Computed values

ScBi2AsSe4Te2 [Cm] by HSE06+D3(BJ) (remark: doubtful: it includes the strain energy of another functional's geometry) -> mixing enthalpy with respect to Cm ScAs3Se4Te2 and Cm ScBi3Se4Te2 28.48 meV per atom